Calculated properties

crystal  method  result
Zr2Ni(110) grown on CaF2(111)  r2SCAN+rVV10  shortest interfacial contact distance 2.22 angstrom; interface dipole potential 0.787 eV
TbZn(110) grown on La2Hf2O7(110)  r2SCAN+rVV10  shortest interfacial contact distance 2.13 angstrom; interface dipole potential 1.30 eV
C2/m NbSb2(001) on I4/mmm Bi2O2Se(112)  r2SCAN+rVV10  shortest interfacial contact distance 1.99 angstrom
TaSi2(0001) grown on NbAs(001)  r2SCAN+rVV10  shortest interfacial contact distance 2.58 angstrom